Computed values

* Mg₄ZnSe₅ in R3m, no. 160: DFT-HSE06 wavenumber of the lowest-lying optical phonon at the Brillouin zone centre (negative if imaginary) 34.30 cm⁻¹
* Zr₂NbCo₂ in Immm, no. 71: DFT-r2SCAN wavenumber of the lowest-lying optical phonon at the Brillouin zone centre (negative if imaginary) 120.9 cm⁻¹
* TiAu4Al3 in P4/mmm: DFT-PBEsol wavenumber of the lowest-lying optical phonon at the Brillouin zone centre (negative if imaginary) 26.29 cm⁻¹
* TiZnBi in I4/mmm, no. 139: PET-OMat-S (machine-learned potential) wavenumber of the lowest-lying optical phonon at the Brillouin zone centre (negative if imaginary) 54.21 cm⁻¹
* CaYPt₄Ga₂ in P6̄m2, no. 187: DFT-PBEsol wavenumber of the lowest-lying optical phonon at the Brillouin zone centre (negative if imaginary) 58.34 cm⁻¹, ρ_ph(300 K) in the ab plane 19.48 uOhm cm, c-axis resistivity due to electron-phonon scattering at room temperature 32.47 uOhm cm, electron-phonon interaction constant lambda 0.404, electronic mean free path ℓ at room temperature 6.672 nm
* ZnWS4 in P2/c: DFT-PBEsol wavenumber of the lowest-lying optical phonon at the Brillouin zone centre (negative if imaginary) 30.69 cm⁻¹
* LaGa₂ in I4₁/amd, no. 141: DFT-PBEsol wavenumber of the lowest-lying optical phonon at the Brillouin zone centre (negative if imaginary) 50.54 cm⁻¹, ρ_ph(300 K) in the ab plane 89.15 uOhm cm, c-axis resistivity due to electron-phonon scattering at room temperature 89.60 uOhm cm, electron-phonon interaction constant lambda 1.094, electronic mean free path ℓ at room temperature 2.028 nm
* In₅NP₄ in Imm2, no. 44: GFN1-xTB (tight binding) wavenumber of the lowest-lying optical phonon at the Brillouin zone centre (negative if imaginary) 47.52 cm⁻¹
* TiAlS3 in Pnma: SevenNet-0 (machine-learned potential) wavenumber of the lowest-lying optical phonon at the Brillouin zone centre (negative if imaginary) -62.80 cm⁻¹
* Fr₂CuAgTiS₄ in C222, no. 21, +2% uniaxial strain along [010], other dimensions held: DFT-r2SCAN wavenumber of the lowest-lying optical phonon at the Brillouin zone centre (negative if imaginary) 17.30 cm⁻¹, orientationally averaged electronic relative permittivity ε_r,∞ 4.799, direction-averaged n(0) 2.191
* Si₅Sn in I4̄m2, no. 119: DFT-PBEsol wavenumber of the lowest-lying optical phonon at the Brillouin zone centre (negative if imaginary) 80.92 cm⁻¹
* TaVGe in P4/nmm: DFT-PBEsol wavenumber of the lowest-lying optical phonon at the Brillouin zone centre (negative if imaginary) 85.28 cm⁻¹